Calculations on NaHoGeO4 (space group No. 62) with r2SCAN yield a heat capacity Cv at 50 K of 23.1 J/(mol K), a heat capacity Cv at 100 K of 62.3 J/(mol K), a heat capacity Cv at 200 K of 110.6 J/(mol K), a heat capacity Cv at 298 K of 135.1 J/(mol K), a heat capacity Cv at 600 K of 161.7 J/(mol K) and a heat capacity Cv at 1000 K of 169.4 J/(mol K).

Calculations on Ti3Rh5 (space group No. 55) with r2SCAN yield a heat capacity Cv at 50 K of 47.2 J/(mol K), a heat capacity Cv at 100 K of 120.8 J/(mol K), a heat capacity Cv at 200 K of 172.8 J/(mol K), a heat capacity Cv at 298 K of 187.2 J/(mol K), a heat capacity Cv at 600 K of 196.0 J/(mol K) and a heat capacity Cv at 1000 K of 198.4 J/(mol K).